{"formula": "V3Rh/AlP (110) interface", "xc": "r2SCAN", "interfacial energy σ [J m-2]": 1.00}
{"formula": "LaGe on InGaAs2(001)", "xc": "r2SCAN", "interfacial energy σ [J m-2]": -0.42}
{"formula": "Pd/InGaP2 (001) interface", "xc": "r2SCAN", "interfacial energy σ [J m-2]": -2.15}
{"formula": "NbB2 on Si(110)", "xc": "r2SCAN", "interfacial energy σ [J m-2]": 1.07}
{"formula": "Zr3Au/GaN (000-1) interface", "xc": "r2SCAN", "interfacial energy σ [J m-2]": -0.95}
{"formula": "Cr3Ge on AlSb(001)", "xc": "r2SCAN", "interfacial energy σ [J m-2]": 1.65}
{"formula": "IrSi/Si (110) interface", "xc": "r2SCAN", "interfacial energy σ [J m-2]": 1.16}
{"formula": "TaRh3/GaN (10-10) interface", "xc": "r2SCAN", "interfacial energy σ [J m-2]": 2.21}
{"formula": "YSi/Si (111) interface, with S segregated at the interface", "xc": "r2SCAN", "interfacial energy σ [J m-2]": 0.19}
{"formula": "HfNi2Si2/GaSb (110) interface", "xc": "r2SCAN", "interfacial energy σ [J m-2]": 1.20}
{"formula": "MoIr3/AlGaN2 (000-1) interface", "xc": "r2SCAN", "interfacial energy σ [J m-2]": 2.18}
{"formula": "LaSi2 on InGaAs2(110)", "xc": "r2SCAN", "interfacial energy σ [J m-2]": -0.19}
{"formula": "Ni2Si on SiGe(110)", "xc": "r2SCAN", "interfacial energy σ [J m-2]": 1.22}
{"formula": "VIr3 on H-terminated diamond(110)", "xc": "r2SCAN", "interfacial energy σ [J m-2]": 1.75}
{"formula": "LaPb3/AlGaSb2 (110) interface", "xc": "r2SCAN", "interfacial energy σ [J m-2]": 0.26}
{"formula": "Sc3In/GaN (0001) interface", "xc": "r2SCAN", "interfacial energy σ [J m-2]": -2.63}
{"formula": "Pd2Si on O-terminated diamond(111)", "xc": "r2SCAN", "interfacial energy σ [J m-2]": -3.44}
{"formula": "Mo3Os on Cd2SeTe(110)", "xc": "r2SCAN", "interfacial energy σ [J m-2]": 1.49}
{"formula": "Sn on Ga2AsSb(001)", "xc": "r2SCAN", "interfacial energy σ [J m-2]": 0.43}
{"formula": "PtGa2/ZnSe (001) interface", "xc": "r2SCAN", "interfacial energy σ [J m-2]": 0.855}
{"formula": "PdZn/BeTe (001) interface", "xc": "r2SCAN", "interfacial energy σ [J m-2]": 1.04}
{"formula": "ScPd/3C-SiC (110) interface", "xc": "r2SCAN", "interfacial energy σ [J m-2]": 1.31}
{"formula": "TiGe2/ZnTe (110) interface", "xc": "r2SCAN", "interfacial energy σ [J m-2]": 1.05}
{"formula": "HfZn2/diamond (111) interface", "xc": "r2SCAN", "interfacial energy σ [J m-2]": 2.32}